First-principles data

With r2SCAN, we obtain for Mn3B4 in Immm, no. 71 a total spin moment of 7.03 μB per formula unit.